Simulation summary

Task: estimate the r2SCAN result for Au2Sb (Cmcm).
Answer: states at the Fermi level 0.39 per eV per atom

Task: estimate the r2SCAN result for the (1-11) surface of Bi14MoO24 (P1) (ending in BiO over Bi2O2, from the bulk band edges).
Answer: surface electron affinity 2.2 eV

Q: What does r2SCAN give for Nb2Ni4Al3Ge3 (I4/mmm) (at 10 GPa)?
A: The lattice constant a is 3.967 Å, the lattice constant c is 19.39 Å, the density is 7.829 g/cm³, the mean distance to the nearest neighbour is 2.499 Å, the shortest distance from Nb to its first shell of neighbours is 2.790 Å and the longest distance from Nb to its first shell of neighbours is 2.829 Å.

Q: What does HSE06 give for ZnCdCa3As2S2 (R3m)?
A: The theoretical band gap is 1.6 eV.

Task: estimate the r²SCAN+rVV10 result for Ce2SeS2 (Immm).
Answer: nearest neighbours (Ce–S) 2.83 Å and nearest neighbours (Ce–Se) 3.01 Å

Q: What does r²SCAN+rVV10 give for Y2SnSe4 (Fd-3m)?
A: The energy above hull is 84 meV/atom, the cohesive energy is 4.90 eV/atom, the density is 4.74 g/cm³ and the formation energy with spin-orbit coupling is -1.614 eV/atom.

Task: estimate the r2SCAN result for ZnZr3 (Pm-3n).
Answer: wavelength (dip in reflectance) 530 nm and reflectance (dip in reflectance) 60 %

Q: What does GFN1-xTB (tight binding) give for NbTi3C2N2 (Cmmm)?
A: The lowest optical phonon at the zone centre (negative if imaginary) is 72.22 cm⁻¹.

Q: What does GFN1-xTB (tight binding) give for Nb2SSe3 (P-6m2)?
A: The density of states within about 0.4 eV of the Fermi level is 1.129 states/eV per atom.

Q: What does r²SCAN+rVV10 give for HfIn2S3 (P21/m)?
A: The bulk over shear modulus is 1.83, the longitudinal sound speed is 2.84 km/s, the transverse sound speed is 1.59 km/s, the mean sound speed is 1.77 km/s, the Debye temperature is 183 K and the minimum lattice thermal conductivity is 0.40 W/(m K).

Q: What does r2SCAN give for FeScGe3 (Pbcm)?
A: The states at the Fermi level is 0.45 per eV per atom.

Q: What does r²SCAN+U give for CoInTeO6 (P312)?
A: The nearest neighbours (Co–O) is 1.90 Å, the nearest neighbours (Te–O) is 1.93 Å and the nearest neighbours (In–O) is 2.19 Å.